Simulation summary

## Pd3NiGa4 (#146)
PBEsol results
c33: 236.0 GPa
c44: 56.01 GPa
νH: 0.335